Simulation summary

formula & space group & method & remark & result \\
\hline
Ga2PdLaSi & I4mm, No. 107 & TM & - & unit-cell volume (10 atoms) 189.0 Å³ \\
MoBa12Na15As16 & P1, No. 1 & r2SCANh & - & unit-cell volume (Z = 1) 1272 Å³; volume per atom 28.90 Å³ \\
GaAuNi2 & P4/mmm, No. 123 & LDA & - & unit-cell volume 49.73 Å³; number of formula units Z 1; volume per atom 12.43 Å³ \\
Na2LiRuF6 & P21/c & r2SCAN & - & unit-cell volume 226.8 Å³; number of atoms in the cell 20 \\
CoNaKF4 & Fmm2, No. 42 & r2SCAN & doubtful: the cell isn't fully relaxed & unit-cell volume 397.9 Å³; number of atoms in the cell 28 \\
Cu3Co4 & R-3m, No. 166 & r2SCAN & - & unit-cell volume (hexagonal axes) 231.7 Å³; number of atoms in the cell 21; volume per atom 11.03 Å³ \\
Lu2SiO8S & I-4m2, No. 119 & r2SCAN & - & unit-cell volume (Z = 2) 280.3 Å³ \\
CuSc2O4 & I4/mmm, No. 139 & HSE06 & - & unit-cell volume 147.9 Å³; number of formula units Z 2 \\
SrLuCuTe3 & Pnma & HSE06 & - & unit-cell volume 704.4 Å³; number of atoms in the cell 24; volume per atom 29.35 Å³ \\
BiCa8SbTe4Br2 & C222, No. 21 & WC & - & unit-cell volume 989.3 Å³; number of atoms in the cell 32 \\
VAgRb2Se4 & Fddd, No. 70 & r2SCAN+rVV10 & - & unit-cell volume 1928 Å³; number of formula units Z 8 \\
KAgH2 & I-42d & HSE06 & - & unit-cell volume 261.8 Å³; number of formula units Z 4 \\
Pb5C3Ge2 & P3m1, No. 156 & rev-vdW-DF2 & - & unit-cell volume (10 atoms) 245.7 Å³; volume per atom 24.57 Å³ \\
Sn5MgO6 & Pm & r2SCAN+D3(BJ) & - & unit-cell volume (12 atoms) 206.8 Å³ \\
SnNi2Lu6 & Immm, No. 71 & r2SCAN & - & unit-cell volume (Z = 4) 839.5 Å³ \\
TiRhCo2 & P4/mmm & r2SCAN & - & unit-cell volume 48.41 Å³; number of formula units Z 1 \\
Ga2CuFe & P4/mmm, No. 123 & SevenNet-0 (machine-learned potential) & - & unit-cell volume (Z = 1) 51.91 Å³ \\
Cu2Rh7Sr3 & R-3m, No. 166 & PET-OMat-S (machine-learned potential) & - & unit-cell volume (hexagonal axes, Z = 3) 656.2 Å³; volume per atom 18.23 Å³ \\
HfBa2GeO6 & Fm-3m, No. 225 & r2SCAN & - & unit-cell volume 524.0 Å³; number of atoms in the cell 40; volume per atom 13.10 Å³ \\
SrMgRuGa2 & P4/mmm & r2SCAN & - & unit-cell volume (5 atoms) 114.2 Å³ \\
NiSc & Pm-3m & PBEsol & - & unit-cell volume (2 atoms) 30.49 Å³ \\
CuSm3GeS7 & P63, No. 173 & r2SCAN & - & unit-cell volume (24 atoms) 510.2 Å³; volume per atom 21.26 Å³ \\
V2ZnCuO6 & C2/m, No. 12 & r2SCAN+U & - & unit-cell volume 207.2 Å³; number of formula units Z 2 \\
Al2ScLaO6 & P4/mmm, No. 123 & PBE & - & unit-cell volume (Z = 1) 104.5 Å³ \\
wurtzite MgTe & - & r2SCAN & - & unit-cell volume 134.9 Å³; number of formula units Z 2 \\
Mn2CoRh5Al8 & I4/mmm & PBEsol & - & unit-cell volume 407.3 Å³; number of atoms in the cell 32 \\
Rb4Fr2I5Br & C2/m, No. 12 & PBEsol & - & unit-cell volume 1205 Å³; number of formula units Z 2 \\
Ni4PtPd2Fe & Pmmm, No. 47 & r2SCAN & - & unit-cell volume 100.5 Å³; number of atoms in the cell 8 \\
ReNbO6 & P21/m, No. 11 & r2SCAN & - & unit-cell volume 233.0 Å³; number of atoms in the cell 16 \\
VK5O4 & Pmmn, No. 59 & PBE+U & - & unit-cell volume (Z = 2) 419.0 Å³ \\
CuLa & Pm-3m, No. 221 & r2SCAN & - & unit-cell volume 48.52 Å³; number of formula units Z 1; volume per atom 24.26 Å³ \\
FeTa2S6 & Cm & r2SCAN+D3(BJ) & - & unit-cell volume (18 atoms) 328.4 Å³ \\